Calculated properties

B2 MgLi [Pm-3m] by PET-OMat-S (machine-learned potential) -> conventional cell volume (Z = 1) 40.10 Å³
GaInPSb [Pmm2, #25] by PET-MAD-S 1.6 (machine-learned potential) -> cell volume 108.5 Å³, number of formula units Z 1
Pt7Li [Fm-3m, #225] by GFN1-xTB (tight binding) -> unit cell volume 500.3 Å³, number of formula units Z 4, volume per atom 15.64 Å³
AgKGeCl6 [F-43m, #216] by r2SCANh -> cell volume (Z = 4) 864.5 Å³, volume per atom 24.01 Å³